Task: estimate the DFT (r2SCAN) result for BaLa<sub>2</sub>F<sub>8</sub> (space group C2/m).
Answer: electron density of states mass 8.1 m_e, effective density of conduction states at 300 K 5.8e+20 per cm³, distance to the next conduction band 0.01 eV, hole mass 3.4 m_e, hole density of states mass 6.1 m_e and effective density of valence states at 300 K 3.8e+20 per cm³

Task: estimate the r2SCAN with HSE06 band edges result for a Na self-interstitial in CsNa<sub>8</sub>B<sub>21</sub>O<sub>36</sub> (space group I-4) (remark: further charges may be stable).
Answer: unpaired electrons (charge +1) 0.00 and unpaired electrons (charge 0) 1

Task: estimate the DFT (r2SCAN) result for Ca<sub>4</sub>RhN (space group C2/c).
Answer: field gradient Vzz (Rh) 4.87 ×10²¹ V/m², field gradient's asymmetry (Rh) 0.10, field gradient Vzz (N) -0.82 ×10²¹ V/m², field gradient's asymmetry (N) 0.93, quadrupole coupling size (N) 0.404 MHz and highest NQR line (N) 0.397 MHz

Q: What does hybrid DFT (HSE06) give for CsMoH2Br8 (space group P-1)?
A: The sizes of the largest moments within atomic spheres (Mo) is 0.80 μB.

Q: What does DFT (r2SCAN) give for PrZn3 (space group Pnma)?
A: The resistivity rise at 300 K is 0.34 % per K, the resistivity at 77 K is 19 μΩ cm, the resistivity of 8nm wire along best of three axes at 300 K is 99 μΩ cm, the current weighted mean free path at 300 K is 2.4 nm, the Drude lifetime at 300 K is 5.2 fs and the electronic thermal conductivity by Wiedemann Franz at 300 K is 8.1 W/(m K).

Task: estimate the DFT (r2SCAN) result for CaLa<sub>2</sub>YRu (space group P4/mmm).
Answer: wavelength (dip in reflectance) 520 nm and reflectance (dip in reflectance) 49 %

Q: What does r2SCAN+rVV10 give for cubic Al(100)/cubic NbO(100)?
A: The work of separation is 2.95 J/m², the shortest distance across is 2.71 Å and the contact potential is 0.99 eV.

Task: estimate the r2SCAN+U result for Ba<sub>3</sub>TiNb<sub>2</sub>O<sub>9</sub> (space group P-3m1).
Answer: states at the Fermi level 0.22 per eV per atom

Task: estimate the PBEsol + SOC result for C40 tantalum disilicide (space group P6<sub>4</sub>22).
Answer: plasma energy 3.5 eV, root mean square Fermi speed 0.43 ×10⁶ m/s, states of both spins at Fermi level 0.36 per eV per atom, electron phonon coupling lambda 0.40, transport electron phonon coupling 0.38 and phonon energy below which half of the transport coupling lies 20 meV
As measured, it has a plasma energy of 3.45 eV (optical).

Task: estimate the DFT (r2SCAN) result for ScAlIrO<sub>6</sub> (space group P-31c) (T = 300 K).
Answer: cubic forces at classical thermal displacements percent of harmonic 14, four phonon percent of heat carrying phonons scattering 2 and tunnelling percent of conductivity 2

Q: What does r2SCAN+rVV10 give for monoclinic NbAs<sub>2</sub>(20-1)/cubic BeTe(110) (remark: this method failed a lab check: work of separation)?
A: The work of separation is 0.585 J/m².

Task: estimate the r2SCAN+rVV10 result for CaPS3 (space group R-3).
Answer: calculated band gap 3.1 eV